{"formula": "R-3 In6WO12(0001) on Fdd2 PtF4(100)", "xc": "r²SCAN+rVV10", "work of separation [J/m²]": 0.86, "shortest distance across [Å]": 2.00, "interface dipole [eV]": -2.43}
{"formula": "I4/mmm Mn2Au(103) on Pnma PtSi(101)", "xc": "r²SCAN+rVV10", "work of separation [J/m²]": 3.09, "shortest distance across [Å]": 2.53, "contact potential [eV]": -0.74}
{"formula": "film of Ag2F(10-10) on SnO2(110), coincidence cell 2", "xc": "r²SCAN+rVV10", "remark": "this method failed a lab check: work of separation", "work of separation [J/m²]": 1.33}
{"formula": "film of PbClF(001) on AcBr3(10-11)", "xc": "r²SCAN+rVV10", "work of separation [J/m²]": 0.31, "shortest distance across [Å]": 3.06, "interface dipole [eV]": -0.30}
{"formula": "film of PbSe(100) on LaCuO2(01-12)", "xc": "r²SCAN+rVV10", "work of separation [J/m²]": 0.577, "shortest distance across [Å]": 2.39, "interface dipole [eV]": 0.538}
{"formula": "film of CaNb2O6(010) on AlP(110)", "xc": "r²SCAN+rVV10", "work of separation [J/m²]": 1.30, "shortest distance across [Å]": 1.78, "interface dipole [eV]": -0.71}
{"formula": "film of Co2FeAl(110) on tetragonal BaTiO3(110)", "xc": "r²SCAN+rVV10", "remark": "this method failed a lab check: work of separation", "work of separation [J/m²]": 1.19}
{"formula": "film of Cs2PtCl6(110) on AgInSe2(110)", "xc": "r²SCAN+rVV10", "work of separation [J/m²]": 0.178, "shortest distance across [Å]": 2.74, "interface dipole [eV]": 0.0673}
{"formula": "film of cubic Pr2O3(110) on SnO2(100)", "xc": "r²SCAN+rVV10", "work of separation [J/m²]": 1.03, "shortest distance across [Å]": 1.99, "interface dipole [eV]": -2.75}
{"formula": "film of Bi4Si3O12(110) on Y2O3(110)", "xc": "r²SCAN+rVV10", "work of separation [J/m²]": 1.53, "shortest distance across [Å]": 2.13, "interface dipole [eV]": 1.12}
{"formula": "Cu(111)/N-terminated Ta2N(−12−11) (ε-Fe2N type) interface", "xc": "r²SCAN+rVV10", "work of separation [J/m²]": 2.90, "work of adhesion (at most twice the metal's surface energy) [J/m²]": 2.90, "contact angle [degrees]": 56, "spacing [Å]": 1.42}
{"formula": "film of Co2FeAl(110) on TiNiSn(110)", "xc": "r²SCAN+rVV10", "remark": "this method failed a lab check: work of separation", "work of separation [J/m²]": 4.44}
{"formula": "film of Ag2SO4(111) on AgScSe2(0001)", "xc": "r²SCAN+rVV10", "work of separation [J/m²]": 1.07, "shortest distance across [Å]": 2.21, "interface dipole [eV]": 1.07}
{"formula": "film of MgO(100) on BaS(100), coincidence cell 2", "xc": "r²SCAN+rVV10", "work of separation [J/m²]": 0.470, "shortest distance across [Å]": 2.68, "interface dipole [eV]": 0.117}
{"formula": "Fm-3m Ir(111) on P63/mmc NbSe2(0001)", "xc": "r²SCAN+rVV10", "work of separation [J/m²]": 1.49, "shortest distance across [Å]": 2.48, "contact potential [eV]": -0.147}
{"formula": "Fm-3m GdSb(100) on Pm-3m RuAl(100)", "xc": "r²SCAN+rVV10", "work of separation [J/m²]": 3.07, "shortest distance across [Å]": 2.56, "contact potential [eV]": -0.324}